Simulation summary

[r2SCAN] melt-quenched amorphous ZrCu (atomic ratio Zr:Cu = 54:46) (remark: a learned potential made the glass): mass density (ρ) = 7.296 g cm⁻³, energy of formation from the elements = -0.038 eV/atom